Calculated properties

| Crystal | Space group | Case | Method | Maximum S²σ/τ at room temperature [×10¹⁰ W/(m K² s)] | Maximum S²σ/τ at 600 K [×10¹⁰ W/(m K² s)] | Maximum S²σ/τ at 900 K [×10¹⁰ W/(m K² s)] |
|---|---|---|---|---|---|---|
| LaSeF | P6_3/mmc, no. 194 | p-type conduction | r²SCAN+SOC | 6.4 | 17 | 31 |